Computed values

Within r2SCAN meta-GGA, YCo4Sn4Ge2 [I-42m] is found to have an EFG tensor eigenvalue V_zz for Sn of -23.3 ×10²¹ V/m², a Sn quadrupolar asymmetry parameter η_Q of 0.36, an EFG tensor eigenvalue V_zz for Ge of 16.2 ×10²¹ V/m², a Ge quadrupolar asymmetry parameter η_Q of 0.21, an absolute value of the nuclear quadrupole coupling constant of germanium of 76.7 MHz and a max. NQR freq. (Ge) of 12.7 MHz.